Calculated properties

| Compound | Symmetry | Method | Result |
|---|---|---|---|
| C$_2$GeSbV$_4$ | P$\bar{6}$m2, hexagonal | r²SCAN + spin-orbit coupling | anisotropy constant K 0.16 MJ/m³; magnetocrystalline anisotropy energy 0.051 meV per magnetic atom; spin magnetization μ₀M 0.11 T |
| Ir$_2$MnRu | P4/mmm, tetragonal | r²SCAN + spin-orbit coupling | anisotropy constant K -7.13 MJ/m³; magnetocrystalline anisotropy energy -2.4 meV per magnetic atom |
| Mn$_2$PtTe$_6$ | P$\bar{3}$1m, trigonal | r²SCAN + spin-orbit coupling | anisotropy constant K 3.09 MJ/m³; magnetocrystalline anisotropy energy 2.3 meV per magnetic atom; magnetocrystalline anisotropy field μ₀H_A 24 T; magnetic hardness parameter κ 6.11; upper bound on (BH)_max 21 kJ/m³; spin magnetization μ₀M 0.32 T |